DFT results

orthorhombic Cd2CuO3 in Immm
functional: r2SCAN+U
calculated bandgap energy: 0.35 eV

triclinic Cl8CrGe2Na in P-1
functional: HSE
max abs(m) in Cr atomic spheres: 2.75 Bohr magnetons

orthorhombic Ca2Pt3 in Cmce
functional: r²SCAN
elastic stiffness constant C44: 36.2 GPa
elastic stiffness constant C55: 63.4 GPa
elastic stiffness constant C66: 27.8 GPa

rhombohedral Al16Cu15IrO32 in R-3m
functional: r²SCAN
largest single-site spin moment (m_max): 0.926 Bohr magnetons

orthorhombic AuLa2 in Pnma
functional: r²SCAN
K0: 46 GPa

KAsSe3 in Immm, on the lattice of KAsS3
functional: HSE
calculated bandgap energy: 0.67 eV

tetragonal N2SiZn in I-42d, +3% equibiaxial strain in (110)
functional: GGA-PBEsol
lowest zone-centre optic mode frequency (negative when imaginary): 165.2 1/cm

tetragonal MnPt9Ti2 in P4/mmm
functional: r²SCAN
Mn spin moment magnitude (with SOC): 4.21 Bohr magnetons